Simulation summary

r²SCAN+U gives copper metavanadate (P-1) a volume of the unit cell (9 atoms) of 109.5 Å³.
r²SCAN+rVV10 gives BeSiSe$_3$ (Cc) a conventional cell volume (20 atoms) of 428.6 Å³.
PET-OMAD-S (machine-learned potential) gives CuGaSeS (Cc) a volume of the conventional unit cell (Z = 4) of 316.7 Å³ and a volume per atom of 19.79 Å³.
PBE+D3(BJ) predicts that InB$_3$N$_2$P$_2$ (P2$_1$/m) has a unit cell volume of 215.4 Å³, a number of formula units Z of 2 and a volume per atom of 13.47 Å³.
rev-vdW-DF2 predicts that ZrRhBi (F-43m) has a unit-cell volume of 263.0 Å³ and a number of formula units Z of 4.
r²SCAN+rVV10 gives UReO$_6$ (P2$_1$/c) a unit cell volume of 502.4 Å³ and a number of atoms in the cell of 32.
PBE predicts that ZrNiGe$_2$Si$_2$ (C2) has a volume of the conventional unit cell (Z = 2) of 194.6 Å³ and a volume per atom of 16.21 Å³.
LDA gives ZrSSe (P3m1) a volume of the unit cell of 66.84 Å³ and a number of atoms in the cell of 3.
SevenNet-0 (machine-learned potential) predicts that Mn$_2$FeCoP$_4$ (I-4) (remark: doubtful: it relaxed to a cell whose proportions differ from the given one's by over 8%) has a unit cell volume of 269.8 Å³ and a number of atoms in the cell of 16.
r²SCAN+SOC predicts that BaAu$_2$P$_4$ (I4/mmm) has a unit-cell volume (14 atoms) of 302.1 Å³ and a volume per atom of 21.58 Å³.
PBE+U gives K5Fe3O6 (I-42d) a unit cell volume (Z = 4) of 1053 Å³ and a volume per atom of 18.81 Å³.
PBE predicts that Ge$_7$Si (Cmm2) has a unit-cell volume (32 atoms) of 767.5 Å³ and a volume per atom of 23.98 Å³.
PET-OMat-S (machine-learned potential) gives WSnO$_4$ (Cmmm) (remark: doubtful: it relaxed to a cell whose proportions differ from the given one's by over 8%) a unit-cell volume (12 atoms) of 150.0 Å³ and a volume per atom of 12.50 Å³.
r2SCAN predicts that Cu$_2$CdSiSeTe$_3$ (Cm) has a unit cell volume (Z = 2) of 424.5 Å³.
SevenNet-l3i5+D3(BJ) (machine-learned potential) predicts that LiHfNO (Pmmn) has a unit cell volume (Z = 2) of 83.91 Å³.
EAM (force field) predicts that Mo (R-3m) has a cell volume (hexagonal axes) of 46.89 Å³ and a number of atoms in the cell of 3.
MACE-MPA-0 (machine-learned potential) gives Mg$_2$SiGeO$_6$ (R3) a unit cell volume (hexagonal axes) of 286.5 Å³ and a number of atoms in the cell of 30.
HSE06 predicts that ZnHg$_3$S$_2$Se$_2$ (Fmm2) has a unit cell volume of 832.3 Å³, a number of formula units Z of 4 and a volume per atom of 26.01 Å³.
PBE predicts that Na$_3$MnO$_4$ (Pmn2$_1$) has a conventional cell volume (Z = 2) of 242.9 Å³.
r2SCAN predicts that MgAl$_2$Si$_{10}$O$_{24}$ (P1) has a unit cell volume of 802.2 Å³ and a number of formula units Z of 1.
r2SCAN gives DyHf$_4$N$_6$ (Cmcm) a unit cell volume of 544.7 Å³, a number of atoms in the cell of 44 and a volume per atom of 12.38 Å³.
PBEsol gives bismuth(III) telluride (R-3m) a unit cell volume (hexagonal axes) of 504.8 Å³ and a number of formula units Z of 3.
r2SCAN gives CdAg (Pm-3m) a volume of the conventional unit cell (Z = 1) of 37.36 Å³.
r2SCAN predicts that Co3Ge (Cmcm) has a unit cell volume (Z = 4) of 180.6 Å³.